First-principles data

crystal	symmetry	method	theoretical energy band gap [eV]
trigonal HgS$_2$Zn	#156	HSE06@PBE	1.45